Computed values

crystal & space group & theory & remark & net moment per formula unit [μB] \\
\hline
Al2CoFe5V4 & I4/mmm & PBEsol & another spin order may be lower & 2.59 \\
ilmenite-type TiMnO3 & - & PBE & in its own antiferromagnetic order & 0.00 \\
ZnCr2Se4 & Fd-3m & r²SCANh & - & 6.00 \\
SnPd8Mn2 & C2/m & r²SCAN & - & 0.00 \\
VLiNaF6 & P1 & PBE+U & another spin order may be lower & 1.00 \\
VCaCs2Cl6 & Fm-3m & r²SCAN+U+rVV10 & - & 0.00 \\
HgSe2 & C2/m & optB86b-vdW & - & 0.00 \\
BaBr2F8 & I422 & PBEsol & - & 0.00 \\
SnInNb & P4/mbm & r²SCAN & - & 0.00 \\
VTeS & C2/m & r²SCAN+rVV10 & the magnetic order is undecided & 0.00 \\
VY15Se16S16 & P1 & r²SCAN & the magnetic order is undecided & 2.00 \\
AlLiP2S6 & P-31c & HSE06+D3 & - & 0.00 \\